DFT results

r2SCAN + SOC predicts that MgCaBaAsP (space group Cmc2_1) (remark: The undoped crystal's own electrons and holes change the coefficient by 10 μV/K or more up to 10¹⁸ per cm³ at 900 K, and the second set's often at heavier doping and lower temperature too. Those values hang on the gap, and on giving electrons and holes the same relaxation time. r2SCAN usually makes a gap too narrow. HSE06 gives these bands a gap of 1.29 eV) has a Seebeck coefficient S (undoped, DOS scattering, 600 K) of -458 μV/K and a Seebeck coefficient S (undoped, DOS scattering, 900 K) of -359 μV/K.
r2SCAN + SOC gives BaMgGe (space group P4/nmm) (remark: The undoped crystal's own electrons and holes change the coefficient by 10 μV/K or more up to 10²⁰ per cm³ at 300 K, up to 10²⁰ at 600 K and up to 10²¹ at 900 K, and the second set's often at heavier doping and lower temperature too. Those values hang on the overlap, and on giving electrons and holes the same relaxation time. r2SCAN can close a real gap. HSE06 gives these bands no gap) a Seebeck coefficient S (undoped, DOS scattering, 300 K) of 7 μV/K, a Seebeck coefficient S (undoped, DOS scattering, 600 K) of 4 μV/K and a Seebeck coefficient S (undoped, DOS scattering, 900 K) of 0 μV/K.
r2SCAN + SOC gives Zn2CaSb2 (space group P-3m1) (remark: The undoped crystal's own electrons and holes change the coefficient by 10 μV/K or more up to 10¹⁹ per cm³ at 300 K, up to 10¹⁹ at 600 K and up to 10²⁰ at 900 K, and the second set's often at heavier doping and lower temperature too. Those values, of which some even have their sign reversed, hang on the overlap, and on giving electrons and holes the same relaxation time. r2SCAN can close a real gap. HSE06 gives these bands a gap of 0.27 eV) a Seebeck coefficient S (undoped, DOS scattering, 300 K) of -47 μV/K, a Seebeck coefficient S (undoped, DOS scattering, 600 K) of -34 μV/K and a Seebeck coefficient S (undoped, DOS scattering, 900 K) of -16 μV/K.
HSE06 + SOC gives In3AgSb2Te2 (space group P-4m2) a Seebeck coefficient S (undoped, DOS scattering, 300 K) of -432 μV/K, a Seebeck coefficient S (undoped, DOS scattering, 600 K) of -205 μV/K and a Seebeck coefficient S (undoped, DOS scattering, 900 K) of -138 μV/K.
r2SCAN + SOC predicts that CaCdPb (space group P-62m) (remark: The undoped crystal's own electrons and holes change the coefficient by 10 μV/K or more up to 10²⁰ per cm³ at 300 K, up to 10²¹ at 600 K and up to 10²¹ at 900 K, and the second set's often at heavier doping and lower temperature too. Those values, of which some even have their sign reversed, hang on the overlap, and on giving electrons and holes the same relaxation time. r2SCAN can close a real gap. HSE06 gives these bands no gap) has a Seebeck coefficient S (undoped, DOS scattering, 300 K) of -27 μV/K, a Seebeck coefficient S (undoped, DOS scattering, 600 K) of -27 μV/K and a Seebeck coefficient S (undoped, DOS scattering, 900 K) of -25 μV/K.
HSE06 + SOC predicts that Ba3Hf2Se7 (space group I4/mmm) has a Seebeck coefficient S (undoped, DOS scattering, 600 K) of -799 μV/K and a Seebeck coefficient S (undoped, DOS scattering, 900 K) of -566 μV/K.
r2SCAN + SOC gives BiRhSe (space group P213) (remark: The undoped crystal's own electrons and holes change the coefficient by 10 μV/K or more up to 10¹⁸ per cm³ at 300 K, up to 10¹⁹ at 600 K and up to 10²⁰ at 900 K, and the second set's often at heavier doping and lower temperature too. Those values hang on the gap, and on giving electrons and holes the same relaxation time. r2SCAN usually makes a gap too narrow. HSE06 gives these bands a gap of 0.54 eV) a Seebeck coefficient S (undoped, DOS scattering, 300 K) of 455 μV/K, a Seebeck coefficient S (undoped, DOS scattering, 600 K) of 234 μV/K and a Seebeck coefficient S (undoped, DOS scattering, 900 K) of 141 μV/K.
r2SCAN + SOC gives ordered MgHf0.5Ti0.5N2 (space group P2/m) (remark: The undoped crystal's own electrons and holes change the coefficient by 10 μV/K or more up to 10¹⁸ per cm³ at 900 K, and the second set's often at heavier doping and lower temperature too. Those values hang on the gap, and on giving electrons and holes the same relaxation time. r2SCAN usually makes a gap too narrow. HSE06 gives these bands a gap of 1.54 eV) a Seebeck coefficient S (undoped, DOS scattering, 600 K) of -197 μV/K and a Seebeck coefficient S (undoped, DOS scattering, 900 K) of -200 μV/K.
r2SCAN + SOC predicts that ordered Cd0.5Zn0.5Se (space group Cm) has a Seebeck coefficient S (undoped, DOS scattering, 900 K) of -701 μV/K.
r2SCAN + SOC gives Ga2Rh2Sr (space group Fddd) (remark: The undoped crystal's own electrons and holes change the coefficient by 10 μV/K or more up to 10¹⁹ per cm³ at 300 K, up to 10²⁰ at 600 K and up to 10²¹ at 900 K, and the second set's often at heavier doping and lower temperature too. Those values, of which some even have their sign reversed, hang on the gap, and on giving electrons and holes the same relaxation time. HSE06 gives these bands a gap of 0.05 eV) a Seebeck coefficient S (undoped, DOS scattering, 300 K) of 62 μV/K, a Seebeck coefficient S (undoped, DOS scattering, 600 K) of 30 μV/K and a Seebeck coefficient S (undoped, DOS scattering, 900 K) of 14 μV/K.
r2SCAN + SOC gives Pt3CaO6 (space group Cmmm) (remark: The undoped crystal's own electrons and holes change the coefficient by 10 μV/K or more up to 10¹⁸ per cm³ at 300 K, up to 10²⁰ at 600 K and up to 10²⁰ at 900 K, and the second set's often at heavier doping and lower temperature too. Those values hang on the gap, and on giving electrons and holes the same relaxation time. r2SCAN usually makes a gap too narrow. HSE06 gives these bands a gap of 1.02 eV) a Seebeck coefficient S (undoped, DOS scattering, 300 K) of 202 μV/K, a Seebeck coefficient S (undoped, DOS scattering, 600 K) of 261 μV/K and a Seebeck coefficient S (undoped, DOS scattering, 900 K) of 251 μV/K.
r2SCAN + SOC gives orthorhombic WSnO4 (remark: The undoped crystal's own electrons and holes change the coefficient by 10 μV/K or more up to 10¹⁸ per cm³ at 900 K, and the second set's often at heavier doping and lower temperature too. Those values hang on the gap, and on giving electrons and holes the same relaxation time. r2SCAN usually makes a gap too narrow. HSE06 gives these bands a gap of 2.05 eV) a Seebeck coefficient S (undoped, DOS scattering, 900 K) of -595 μV/K.
r2SCAN + SOC gives AlMoB MAB phase (remark: The undoped crystal's own electrons and holes change the coefficient by 10 μV/K or more up to 10²¹ per cm³ at 300 K, up to 10²¹ at 600 K and up to 10²¹ at 900 K, and the second set's often at heavier doping and lower temperature too. Those values, of which some even have their sign reversed, hang on the overlap, and on giving electrons and holes the same relaxation time. r2SCAN can close a real gap. HSE06 gives these bands no gap) a Seebeck coefficient S (undoped, DOS scattering, 300 K) of 9 μV/K, a Seebeck coefficient S (undoped, DOS scattering, 600 K) of 7 μV/K and a Seebeck coefficient S (undoped, DOS scattering, 900 K) of 5 μV/K.
r2SCAN + SOC gives AgGaTeSe (space group Cc) (remark: The undoped crystal's own electrons and holes change the coefficient by 10 μV/K or more up to 10¹⁸ per cm³ at 900 K, and the second set's often at heavier doping and lower temperature too. Those values hang on the gap, and on giving electrons and holes the same relaxation time. r2SCAN usually makes a gap too narrow. HSE06 gives these bands a gap of 1.20 eV) a Seebeck coefficient S (undoped, DOS scattering, 600 K) of -607 μV/K and a Seebeck coefficient S (undoped, DOS scattering, 900 K) of -402 μV/K.
HSE06 + SOC predicts that BiYCaSe4 (space group P2/m) has a Seebeck coefficient S (undoped, DOS scattering, 900 K) of -440 μV/K.
r2SCAN + SOC gives Se2S (space group C2) a Seebeck coefficient S (undoped, DOS scattering, 900 K) of -237 μV/K.